First-principles data

crystal  space group  method  result
In2N  R-3m  HSE06+D3(BJ)  unit-cell volume (hexagonal axes, Z = 6) 295.1 Å³
tetragonal Be1 P1  P4₂/mnm  r2SCAN+rVV10  unit cell volume (8 atoms) 114.2 Å³